r2SCAN meta-GGA gives the Rh-Cu-Al compound RhCuAl₂ (space group No. 123) a lowest q = 0 optical phonon frequency ν_opt (minus sign if imaginary) of 136.0 cm⁻¹, a basal-plane resistivity due to electron-phonon scattering at room temperature of 10.63 micro-ohm cm, a phonon-limited resistivity along the c axis at room temperature of 8.346 micro-ohm cm, an EPC constant λ of 0.411 and an electron mean free path λ (300 K) of 17.89 nm.
r²SCAN+rVV10 gives the cesium copper telluride CsCuTe₄ (space group No. 19) a volume of 35.1 Å3/atom.
r2SCAN meta-GGA predicts that the niobium rhenium fluoride NbReF₈ (space group No. 65) has an enthalpy of formation of -2.71 eV atom⁻¹.
r2SCAN meta-GGA predicts that the zinc gallium tin phosphide ZnGaSnP₃ (space group No. 9) has a conduction-band effective mass of 0.16 m_0.
GGA-PBE gives the yttrium scandium nitride YScN₂ (space group No. 166) a bulk modulus of 176 GPa.
r2SCAN meta-GGA predicts that the lithium barium copper silicide Li₃BaCu₂Si₂ (space group No. 166) has a crystal density of 3.74 g cm⁻³, an energy relative to competing phases of 19 meV atom⁻¹, a cohesive energy of the solid of 3.28 eV atom⁻¹ and a Fermi-level density of states of 0.21 per eV per atom.
r2SCAN meta-GGA gives the lithium copper germanide Li₂CuGe (space group No. 216) a crystal density of 4.83 g cm⁻³, an energy relative to competing phases of -24 meV atom⁻¹, a cohesive energy of the solid of 3.06 eV atom⁻¹ and a Fermi-level density of states of 0.25 per eV per atom.
r2SCAN meta-GGA predicts that the sodium cobalt zinc hydride NaCoZnH₆ (space group No. 156) has a crystal density of 2.43 g cm⁻³ and a cohesive energy of the solid of 2.48 eV atom⁻¹.
r2SCAN meta-GGA gives the cesium lithium rhenium oxide CsLi₂Re₃O₁₂ (space group No. 167) an ε∞ of 2.49, a lowest optical phonon frequency at Γ of -37 cm⁻¹ and a frequency of the highest optical mode at the Γ point (LO–TO splitting included) of 1016 cm⁻¹.
r²SCAN+rVV10 predicts that the calcium copper germanide CaCu₂Ge₂ (space group No. 139) has a volume of 17.0 Å3/atom.
r2SCAN meta-GGA gives AsNaSe₂ (space group No. 15) an enthalpy of formation of -0.64 eV atom⁻¹.
VASP (PBEsol) gives 10^18.76 cm⁻³ Ge-doped BAs from growth at 900 °C and anion share 0.5 a log₁₀(p/cm⁻³) of 18.76, a thermal ionisation energy of the acceptor of 0.0490 eV, a log10 of the solubility limit in cm⁻³ of 18.67 and a supersaturation expressed as a chemical potential difference of 0.0288 eV.
Measurements on MoSi2 (tetragonal, I4/mmm) find a density of 6.24 g/cm³ (X-ray density). GGA-PBE predicts that the molybdenum silicide MoSi₂ (space group No. 22) has a crystal density of 6.22 g cm⁻³, an energy relative to competing phases of 26 meV atom⁻¹, a cohesive energy of the solid of 5.61 eV atom⁻¹ and a Fermi-level density of states of 0.021 per eV per atom.
HSE06@PBE predicts that AsF₆Li (space group No. 148) has a calculated band gap Eg of 8.19 eV.
the Bethe-Salpeter equation (on r²SCAN's bands, from G0W0's gap) gives the magnesium zinc tantalum oxide Mg₂Zn₂Ta₂O₉ (space group No. 158) (gap: G0W0) a calculated optical gap (first bright exciton, based on the G₀W₀ band gap) of 5.49 eV.
r²SCAN+rVV10 predicts that the barium platinum antimonide BaPtSb (space group No. 194) has a net spin moment of 0.00 μB/atom.